Computed values

In the lab, Hf (P63/mmc) shows a longitudinal speed of sound of 3.86 km/s (ultrasonic), a transverse speed of sound of 2000 m/s, or 2 km/s (hcp) and a Debye temperature of 252 K (low-temperature value). OFR2 gives hcp hafnium metal a longitudinal speed of sound of 3.79 km/s, a transverse speed of sound of 2.11 km/s and a Debye temperature of 251 K.